{"formula": "TiCoCu", "sg": "Cmcm", "xc": "DFT (r2SCAN)", "cell volume (Z = 4) [Å³]": 151.2}
{"formula": "LuScTa2O8", "sg": "Cm", "xc": "DFT (r2SCAN)", "cell volume [Å³]": 343.6, "number of atoms in the cell": 24, "volume per atom [Å³]": 14.31}